Simulation summary

| compound | symmetry | theory | result |
|---|---|---|---|
| Cs2SrMgF6 | Fm-3m | DFT (PBE) | conventional cell volume 731.2 Å³; number of atoms in the cell 40 |
| MgCuTe2 | Amm2 | DFT-LDA | unit cell volume (8 atoms) 183.3 Å³ |
| ordered Cs0.75K0.25AgO | P1 | SevenNet-l3i5 (machine-learned potential) | conventional cell volume 359.0 Å³; number of atoms in the cell 12; volume per atom 29.91 Å³ |
| CdHg2S3 | P3m1 | MACE-MPA-0 (machine-learned potential) | conventional cell volume 161.2 Å³; number of atoms in the cell 6 |